DFT results

compound, symmetry, method, result
bismuth tin sulfide (Bi2Sn3S6), C2/m, r2SCAN+rVV10, mean Bi Bader volume 22.2 Å³; mean Sn Bader volume 23.3 Å³; mean S Bader volume 27.6 Å³
intermetallic La3Au9Sn2, Immm, r²SCAN, mean La Bader volume 21.9 Å³; mean Au Bader volume 23.3 Å³; mean Sn Bader volume 20.4 Å³
barium yttrium zinc oxide (Ba2Y2Zn8O13), Cm, r²SCAN, mean Ba Bader volume 24.7 Å³; mean Y Bader volume 13.4 Å³; mean Zn Bader volume 11.3 Å³; mean O Bader volume 14.5 Å³
intermetallic Ba4IrAg2, C2/m, r²SCAN, mean Ba Bader volume 38.2 Å³; mean Ir Bader volume 43.2 Å³; mean Ag Bader volume 38.1 Å³
Mn2ScTaO6, P21/c, r2SCAN+U, mean Mn Bader volume 10.3 Å³; mean Sc Bader volume 8.2 Å³; mean Ta Bader volume 8.8 Å³; mean O Bader volume 12.6 Å³
SrMg3Cu2, P6/mmm, r²SCAN, mean Sr Bader volume 21.2 Å³; mean Mg Bader volume 10.9 Å³; mean Cu Bader volume 38.7 Å³
RhPtGa3, Immm, r²SCAN, mean Rh Bader volume 18.1 Å³; mean Pt Bader volume 21.2 Å³; mean Ga Bader volume 13.0 Å³
intermetallic SrPd2Cu3, P6/mmm, r²SCAN, mean Sr Bader volume 17.4 Å³; mean Pd Bader volume 18.7 Å³; mean Cu Bader volume 15.2 Å³
MgGeSe3, P21/m, r2SCAN+rVV10, mean Mg Bader volume 6.2 Å³; mean Ge Bader volume 16.2 Å³; mean Se Bader volume 35.7 Å³
C24H26N8, P-1, r2SCAN+rVV10, mean C Bader volume 8.9 Å³; mean H Bader volume 6.5 Å³; mean N Bader volume 14.9 Å³
C10H15N5O6PbS2, P-1, r2SCAN+rVV10, mean Pb Bader volume 23.6 Å³; mean C Bader volume 7.9 Å³; mean O Bader volume 17.6 Å³; mean N Bader volume 14.6 Å³; mean H Bader volume 3.8 Å³; mean S Bader volume 25.7 Å³
strontium yttrium nickel telluride (SrYNiTe3), C2/m, r2SCAN+rVV10, mean Sr Bader volume 20.3 Å³; mean Y Bader volume 15.9 Å³; mean Ni Bader volume 16.2 Å³; mean Te Bader volume 40.6 Å³
SrCoSn2, Cmcm, r²SCAN, mean Sr Bader volume 20.1 Å³; mean Co Bader volume 18.2 Å³; mean Sn Bader volume 31.2 Å³
As2O5, P212121, r²SCAN, mean As Bader volume 6.5 Å³; mean O Bader volume 13.8 Å³
calcium erbium ruthenium oxide (Ca2ErRuO6), P21/c, r²SCAN, mean Ca Bader volume 11.8 Å³; mean Er Bader volume 12.2 Å³; mean Ru Bader volume 9.7 Å³; mean O Bader volume 13.4 Å³
monoclinic Cu2SiS3, Cc, r²SCAN, mean Cu Bader volume 13.3 Å³; mean Si Bader volume 6.7 Å³; mean S Bader volume 23.8 Å³
Y2TeS2, Immm, r2SCAN+rVV10, mean Y Bader volume 15.1 Å³; mean Te Bader volume 52.9 Å³; mean S Bader volume 32.8 Å³
C4H7GaO8, Ibam, r2SCAN+rVV10, mean Ga Bader volume 6.9 Å³; mean H Bader volume 2.9 Å³; mean C Bader volume 5.6 Å³; mean O Bader volume 16.1 Å³
CsK2ReO4, I-4, r²SCAN, mean Cs Bader volume 33.2 Å³; mean K Bader volume 21.4 Å³; mean Re Bader volume 20.8 Å³; mean O Bader volume 17.4 Å³
cesium thallium titanium telluride (CsTlTiTe3), C2/c, r2SCAN+rVV10, mean Cs Bader volume 40.3 Å³; mean Tl Bader volume 34.6 Å³; mean Ti Bader volume 12.1 Å³; mean Te Bader volume 46.7 Å³
intermetallic TiV2Mo2, Cmcm, r²SCAN, mean Ti Bader volume 10.3 Å³; mean V Bader volume 12.3 Å³; mean Mo Bader volume 19.4 Å³
Li2Cr5(PO4)4, P-1, r2SCAN+U, mean Li Bader volume 3.6 Å³; mean Cr Bader volume 11.9 Å³; mean P Bader volume 2.8 Å³; mean O Bader volume 15.4 Å³
zirconium aluminum boride (ZrAl2B28), P1, r²SCAN, mean Zr Bader volume 13.3 Å³; mean Al Bader volume 5.0 Å³; mean B Bader volume 7.9 Å³
thallium copper mercury bromide (Tl2CuHgBr6), C2/m, r2SCAN+U+rVV10, mean Tl Bader volume 32.2 Å³; mean Cu Bader volume 12.5 Å³; mean Hg Bader volume 23.8 Å³; mean Br Bader volume 33.8 Å³
intermetallic Mg2Ag5Ga4, P-1, r²SCAN, mean Mg Bader volume 6.7 Å³; mean Ag Bader volume 21.1 Å³; mean Ga Bader volume 19.2 Å³
palladium indium selenide (Pd17In4Se4), I4/m, r²SCAN, mean Pd Bader volume 16.3 Å³; mean In Bader volume 14.9 Å³; mean Se Bader volume 20.6 Å³
Sr2VO4, P21/c, r2SCAN+U, mean Sr Bader volume 16.8 Å³; mean V Bader volume 8.5 Å³; mean O Bader volume 16.0 Å³
yttrium gallium arsenide (Y2GaAs), Cmcm, r²SCAN, mean Y Bader volume 16.8 Å³; mean Ga Bader volume 29.5 Å³; mean As Bader volume 35.0 Å³
lead zirconium titanium oxide (Pb5Zr4TiO15), Cm, r²SCAN, mean Pb Bader volume 21.4 Å³; mean Zr Bader volume 10.1 Å³; mean Ti Bader volume 7.3 Å³; mean O Bader volume 13.7 Å³
KHgAlF6, P-31c, r²SCAN, mean K Bader volume 20.6 Å³; mean Hg Bader volume 19.8 Å³; mean Al Bader volume 3.0 Å³; mean F Bader volume 16.1 Å³
sodium copper iron oxide (Na4Cu3FeO8), R-3m, r2SCAN+U, mean Na Bader volume 7.4 Å³; mean Cu Bader volume 8.0 Å³; mean Fe Bader volume 7.6 Å³; mean O Bader volume 12.7 Å³
chromium titanium molybdenum oxide (CrTiMoO6), P42nm, r2SCAN+U, mean Cr Bader volume 7.6 Å³; mean Ti Bader volume 6.8 Å³; mean Mo Bader volume 9.4 Å³; mean O Bader volume 11.8 Å³